Simulation summary

formula & space group & case & functional & remark & result \\
\hline
sodium iron oxide Na3FeO3 & P21/c & - & r2SCAN+U & - & me* (13° from [001]) 0.55 mₑ; effective mass of conduction electrons along a direction inclined 13° to the reciprocal lattice vector a* 0.57 mₑ; electron effective mass along [010] 0.58 mₑ \\
intermetallic LuPdIn & P-62m & - & DFT-r2SCAN & metallic, and in good metals electrons carry most of the heat & B/G 2.84; longitudinal acoustic velocity 3.76 km/s; shear wave velocity 1.84 km/s; average sound velocity 2.07 km/s; Debye temperature θD 224 K; minimum lattice thermal conductivity 0.55 W/m·K \\
SiGe5O12 & Cm & - & DFT-r2SCAN & - & average distance from Si to its 4 nearest neighbors 1.619 Å; average distance from Ge to its 4 nearest neighbors 1.736 Å \\
Mo2(PO4)(P2O7) & C2 & - & r2SCAN+U & - & Bader partial charge averaged over Mo sites 2.31 e; Bader partial charge averaged over P sites 3.90 e; Bader partial charge averaged over O sites -1.48 e \\
CeH2Cl6 & C2/c & - & r2SCAN+rVV10 shifted to the HSE06 gap & - & n(0) 1.86; optical dielectric constant 3.47; 589 nm refractive index 1.98; long-wavelength Δn 0.120; birefringence at 589 nm 0.163; direct absorption onset at α = 1 μm⁻¹ 2.74 eV \\
CdSbI & P21/m & - & SevenNet-0+D3(BJ) (machine-learned potential) & doubtful & enthalpy of formation -0.41 eV atom⁻¹ \\
C14H8CuN6O2 & P-1 & - & r2SCAN+rVV10 & - & E_above_hull 386 meV per atom; atomisation energy per atom 5.24 eV atom⁻¹; crystallographic density Dx 1.90 g/cm^3 \\
barium scandium iridium oxide Ba3ScIrO6 & R-3c & evaluated at temperature T = 300 K & DFT-r2SCAN & - & frequency at 50% cumulative lattice thermal conductivity for 100 nm grains 77 1/cm; frequency at 90% cumulative lattice thermal conductivity for 100 nm grains 257 1/cm \\
Al2Rb2Si3O10 & Fdd2 & - & DFT-r2SCAN & - & maximum Pockels coefficient r_max 1.60 pm/V; maximum electro-optic figure of merit n³r 5.74 pm/V; maximum electro-optic figure of merit n³r/ε (ε along the field) 0.80 pm/V \\
cadmium zinc selenide CdZn3Se4 & P-4m2 & (1 0 0) surface, outermost layer CdZnSe2, subsurface Zn2Se2, from the bulk band edges & r2SCAN+rVV10 & - & surface ionization potential 5.89 eV \\
intermetallic Co3Al & Fm-3m & - & r2SCAN+SOC & - & magnetic polarization J (spin only) 1.25 T \\
magnesium iridium oxide MgIrO4 & Pnc2 & - & DFT-HSE06 & - & theoretical VBM–CBM gap 0.64 eV \\